Computed values

TPSS run on rhombohedral Hf2VB6 (R-3m, No. 166) (remark: doubtful: it includes the strain energy of another functional's geometry) finished: enthalpy of mixing ΔH_mix from the P6/mmm end members HfB2 and VB2 = 68.09 meV atom⁻¹